{"formula": "K₂CuH₂F₈", "sg": "P2₁/c, monoclinic", "xc": "DFT-r2SCAN", "Vzz at the K nucleus [×10²¹ V/m²]": 0.66, "ηQ(K)": 0.55, "K quadrupolar coupling constant CQ (absolute value) [MHz]": 0.962, "highest nuclear quadrupole resonance frequency of potassium [MHz]": 0.505, "Vzz at the Cu nucleus [×10²¹ V/m²]": -9.56, "ηQ(Cu)": 0.07}
{"formula": "BiScO3", "sg": "R3c", "xc": "DFT-r2SCAN", "average on-site force constant of Bi [N/m]": 182, "average on-site force constant of Sc [N/m]": 250, "average on-site force constant of O [N/m]": 152}
{"formula": "NaMoSeS(001) slab", "sg": "P-1, triclinic", "xc": "DFT-r2SCAN", "remark": "may be polar", "E_surf [J/m²]": 0.67}
{"formula": "Ba₄SrGa₅Sn", "sg": "P-6m2, hexagonal", "xc": "DFT-r2SCAN", "average interband contribution to Im(ε) in the 800–2500 nm range": 20}
{"formula": "Zr₄Cu₂In₅", "sg": "P2/m, monoclinic", "xc": "DFT-r2SCAN", "number of 4d electrons per zirconium atom in filled states": 3.2, "centroid of the occupied Zr 4d PDOS (EF = 0) [eV]": -1.75, "number of 3d electrons per copper atom in filled states": 9.6, "centroid of the occupied Cu 3d PDOS (EF = 0) [eV]": -3.46, "number of 5s electrons per indium atom in filled states": 1.1, "centroid of the occupied In 5s PDOS (EF = 0) [eV]": -5.85}
{"formula": "BaMg2Ag3", "sg": "Cmcm", "xc": "DFT-r2SCAN", "elastic constant C44 [GPa]": 19.9, "elastic constant C55 [GPa]": 13.6, "elastic constant C66 [GPa]": 15.4}
{"formula": "FrLaS2", "sg": "R-3m", "xc": "r2SCAN+rVV10", "Vzz at the Fr nucleus [×10²¹ V/m²]": -35.9, "ηQ(Fr)": 0.00, "Vzz at the La nucleus [×10²¹ V/m²]": 6.90, "ηQ(La)": 0.00, "La quadrupolar coupling constant CQ (absolute value) [MHz]": 34.4, "highest nuclear quadrupole resonance frequency of lanthanum [MHz]": 7.37}
{"formula": "Ca₄SbS₂", "sg": "Cmcm, orthorhombic", "xc": "DFT-HSE06", "calculated lowest direct bandgap [eV]": 0.90, "calculated band gap including spin-orbit coupling [eV]": 0.71}
{"formula": "Ca2Nb2O7", "sg": "P-1", "xc": "r2SCAN shifted to the HSE06 gap", "threshold energy for direct absorption of 1 per micrometer [eV]": 5.80, "calculated energy difference ΔE (absorption onset minus band gap) [eV]": 0.07, "threshold energy for direct absorption of 10 per micrometer [eV]": 6.15, "direct optical absorption coefficient α at λ = 589 nm [per μm]": 0.00, "ideal solar conversion efficiency of a 0.5 micron thick PV cell without phonon-assisted absorption [%]": 0.0}
{"formula": "HfZrO4", "sg": "P21/c", "xc": "DFT-r2SCAN", "average electron effective mass [m₀]": 1.00}
{"formula": "C₁₃H₁₃N₃O₂S", "sg": "P-1, triclinic", "xc": "DFT-HSE06", "calculated energy gap [eV]": 3.59}
{"formula": "WCrSi₄C₆", "sg": "P3m1, trigonal", "case": "+2.4% biaxial strain in the (0001) plane", "xc": "PBEsol+DMFT", "highest long-lived on-site d-electron moment in the paramagnetic (PM) phase [μB]": 1.797, "maximum short-time (τ = 0) d-shell moment [μB]": 2.432}